orthorhombic chromium iron phosphide (CrFeP2) [No. 31] / r²SCAN / ρ_calc 5.71 g/cc / energy relative to competing phases 55 meV atom⁻¹ / cohesive energy (E_coh) 4.19 eV per atom / total density of states (TDOS) at EF 0.33 per eV per atom